{"formula": "Sr3LaRhO6", "sg": "R-3c, No. 167", "xc": "r2SCAN", "E above hull [meV atom⁻¹]": 0.0, "E_coh [eV/atom]": 5.62, "crystallographic density D_x [g/cc]": 6.11}
{"formula": "Ni2RhPt", "sg": "P4/mmm", "xc": "r²SCAN with spin–orbit coupling", "nickel orbital moment m_orb for S ∥ c [μ_B]": 0.062, "orbital contribution to the Pt magnetic moment with spins oriented along the a axis [μ_B]": 0.103}
{"formula": "Pd3PtAl3Ge", "sg": "R3, No. 146", "xc": "r2SCAN", "bulk modulus B_0 [GPa]": 172}
{"formula": "Y4Bi2PSe", "sg": "P2/m", "xc": "r²SCAN+rVV10", "ε_2^inter(0.5 eV)": 1.7, "ε_2^inter(0.75 eV)": 2.3, "ε_2^inter(1 eV)": 5.9, "ε_2^inter(1.25 eV)": 6.3, "ε_2^inter(1.5 eV)": 8.1, "ε_2^inter(2 eV)": 7.8}